Computed values

crystal; space group; case; method; remark; average Fermi velocity [10⁵ m/s]
AgCdSn; No. 107; -; BEEF-vdW; doubtful; 10.63
Cu3Mg; No. 221; -; LDA; doubtful; 10.57
NiPt3; No. 221; on the lattice of NiCd3; LDA (VWN); doubtful; 2.385
Hg2GaAl; C2/m; -; HSE06; doubtful; 12.64